Simulation summary

Q: What does r2SCAN+rVV10 with HSE06 band edges give for cubic SrTl(100)/chalcopyrite-type CuPN2(101) (remark: this method failed a lab check: a barrier's change between two metals on one substrate)?
A: The electron barrier is 1.85 eV and the hole barrier is 1.43 eV.

Q: What does r2SCAN give for CaHfNi2Al4 in Amm2, No. 38?
A: The nearest neighbours (Ni–Al) is 2.41 Å, the nearest neighbours (Hf–Ni) is 2.68 Å and the nearest neighbours (Ca–Ni) is 2.70 Å.